{"compound": "PbGeO3", "space_group": "Pmmn", "method": "HSE06+BSE", "median optical excitation energy [eV]": 6.549}
{"compound": "LaHfSbO6", "space_group": "P312", "system": "+1% biaxial strain in the (11-20) plane, other dimensions held", "method": "r²SCAN", "median optical excitation energy [eV]": 9.272, "E(ε) − E(0) [meV/atom]": 2.316, "half-trace of the in-plane stress tensor (compression negative) [GPa]": 2.925}
{"compound": "lonsdaleite Si", "method": "optPBE-vdW", "median optical excitation energy [eV]": 3.818, "ΔE relative to P43212 [meV/atom]": -175.9}
{"compound": "Sb2S3", "space_group": "R-3c", "method": "GGA-PBEsol", "remark": "doubtful: it relaxed to a cell whose proportions differ from the given one's by over 8%", "median optical excitation energy [eV]": 2.723}